{"formula": "Mg₂PbGeBi₄", "sg": "I4̄, #82", "xc": "r²SCAN+D3(BJ)", "cell volume [Å³]": 579.2, "number of atoms in the cell": 16}
{"formula": "TaNb2Pd", "sg": "P4mm", "xc": "DFT (r2SCAN)", "unit cell volume (Z = 1) [Å³]": 68.96}
{"formula": "NiAs-type niobium monosulfide", "xc": "PET-OMat-S (machine-learned potential)", "volume of the unit cell (Z = 2) [Å³]": 64.39}
{"formula": "Mn₅Pd", "sg": "P6̄2m, #189", "xc": "DFT-PBEsol", "cell volume (Z = 1) [Å³]": 66.00}